First-principles data

Calculations on Zr2PtGa8 (#123) with r2SCAN meta-GGA yield a mean Bader effective charge Q_B of Zr of 1.33 e, a mean Bader effective charge Q_B of Pt of -1.40 e and a mean Bader effective charge Q_B of Ga of -0.16 e.

With r2SCAN meta-GGA, we obtain for Dy2InGe2 (P4/mbm) a mean Bader effective charge Q_B of Dy of 1.47 e, a mean Bader effective charge Q_B of In of -0.35 e and a mean Bader effective charge Q_B of Ge of -1.29 e.

Calculations on Zr2MnNi3 (#194) with r2SCAN meta-GGA yield a mean Bader effective charge Q_B of Zr of 1.35 e, a mean Bader effective charge Q_B of Mn of -0.02 e and a mean Bader effective charge Q_B of Ni of -0.90 e.

With r2SCAN meta-GGA, we obtain for AgZn (Cmmm) a mean Bader effective charge Q_B of Ag of -0.28 e and a mean Bader effective charge Q_B of Zn of 0.28 e.

Calculations on calcium disilicide (CaSi2) (#212) with r2SCAN meta-GGA yield a mean Bader effective charge Q_B of Ca of 1.40 e and a mean Bader effective charge Q_B of Si of -0.70 e.

With r2SCAN meta-GGA, we obtain for SrLa2SnC (#123) a mean Bader effective charge Q_B of Sr of 1.32 e, a mean Bader effective charge Q_B of La of 1.41 e, a mean Bader effective charge Q_B of Sn of -2.13 e and a mean Bader effective charge Q_B of C of -2.01 e.

Calculations on Sc4AgAl3 (#47) with r2SCAN meta-GGA yield a mean Bader effective charge Q_B of Sc of 1.37 e, a mean Bader effective charge Q_B of Ag of -1.52 e and a mean Bader effective charge Q_B of Al of -1.32 e.

With r²SCAN+rVV10, we obtain for In2SeS2 (#109) a mean Bader effective charge Q_B of In of 1.24 e, a mean Bader effective charge Q_B of Se of -0.73 e and a mean Bader effective charge Q_B of S of -0.88 e.

Calculations on YScAgZn (#216) with r2SCAN meta-GGA yield a mean Bader effective charge Q_B of Y of 1.58 e, a mean Bader effective charge Q_B of Sc of 1.47 e, a mean Bader effective charge Q_B of Ag of -1.67 e and a mean Bader effective charge Q_B of Zn of -1.39 e.

With r2SCAN meta-GGA, we obtain for Ti2Pd2InSb (I-42d) a mean Bader effective charge Q_B of Ti of 1.46 e, a mean Bader effective charge Q_B of Pd of -1.38 e, a mean Bader effective charge Q_B of In of 0.05 e and a mean Bader effective charge Q_B of Sb of -0.20 e.

Calculations on Cs2MgCd2Te4 (#12) with r²SCAN+rVV10 yield a mean Bader effective charge Q_B of Cs of 0.76 e, a mean Bader effective charge Q_B of Mg of 1.63 e, a mean Bader effective charge Q_B of Cd of 0.55 e and a mean Bader effective charge Q_B of Te of -1.06 e.

Calculations on Rb3Ga2F9 (#194) with r2SCAN meta-GGA yield a mean Bader effective charge Q_B of Rb of 0.92 e, a mean Bader effective charge Q_B of Ga of 2.15 e and a mean Bader effective charge Q_B of F of -0.79 e.

With r2SCAN meta-GGA, we obtain for YPd2Sn2 (#139) a mean Bader effective charge Q_B of Y of 1.75 e, a mean Bader effective charge Q_B of Pd of -0.79 e and a mean Bader effective charge Q_B of Sn of -0.08 e.

With r2SCAN meta-GGA, we obtain for Y3Pd4In2 (#12) a mean Bader effective charge Q_B of Y of 1.69 e, a mean Bader effective charge Q_B of Pd of -1.24 e and a mean Bader effective charge Q_B of In of -0.06 e.

With r²SCAN+U+rVV10, we obtain for PbFe(TeO3)2 (#15) a mean Bader effective charge Q_B of Pb of 1.51 e, a mean Bader effective charge Q_B of Fe of 1.44 e, a mean Bader effective charge Q_B of Te of 2.29 e and a mean Bader effective charge Q_B of O of -1.26 e.

Calculations on lead metavanadate (PbV2O6) (#62) with r2SCAN meta-GGA yield a mean Bader effective charge Q_B of Pb of 1.56 e, a mean Bader effective charge Q_B of V of 2.29 e and a mean Bader effective charge Q_B of O of -1.02 e.

Calculations on Y2Fe5C4 (#69) with r2SCAN meta-GGA yield a mean Bader effective charge Q_B of Y of 1.60 e, a mean Bader effective charge Q_B of Fe of 0.45 e and a mean Bader effective charge Q_B of C of -1.36 e.

Calculations on Ca2AsPO7 (Cm) with r2SCAN meta-GGA yield a mean Bader effective charge Q_B of Ca of 1.66 e, a mean Bader effective charge Q_B of As of 2.90 e, a mean Bader effective charge Q_B of P of 3.88 e and a mean Bader effective charge Q_B of O of -1.44 e.

With r2SCAN meta-GGA, we obtain for La3Fe (#2) a mean Bader effective charge Q_B of La of 0.46 e and a mean Bader effective charge Q_B of Fe of -1.38 e.

Calculations on Mg3Ir2Si (Fd-3m) with r2SCAN meta-GGA yield a mean Bader effective charge Q_B of Mg of 1.54 e, a mean Bader effective charge Q_B of Ir of -2.64 e and a mean Bader effective charge Q_B of Si of 0.66 e.

Calculations on LiSrBO3 (P21/c) with r2SCAN meta-GGA yield a mean Bader effective charge Q_B of Li of 0.89 e, a mean Bader effective charge Q_B of Sr of 1.65 e, a mean Bader effective charge Q_B of B of 2.39 e and a mean Bader effective charge Q_B of O of -1.64 e.

Calculations on NiInSn (F-43m) with r2SCAN meta-GGA yield a mean Bader effective charge Q_B of Ni of -0.57 e, a mean Bader effective charge Q_B of In of 0.42 e and a mean Bader effective charge Q_B of Sn of 0.16 e.

Calculations on HfTi4Cu (#123) with r2SCAN meta-GGA yield a mean Bader effective charge Q_B of Hf of -0.37 e and a mean Bader effective charge Q_B of Cu of -1.23 e.

With r2SCAN meta-GGA, we obtain for Zr4Co3Ir (Pmmm) a mean Bader effective charge Q_B of Zr of 1.44 e, a mean Bader effective charge Q_B of Co of -1.22 e and a mean Bader effective charge Q_B of Ir of -2.10 e.